## PtCo3Ge2 (space group P4mm)
TM results
remark: another spin order may be lower
total magnetic moment: 2.71 μB per formula unit

## spinel MnFe2O4 (space group Fd-3m)
BLYP results
total magnetic moment: 5.00 μB per formula unit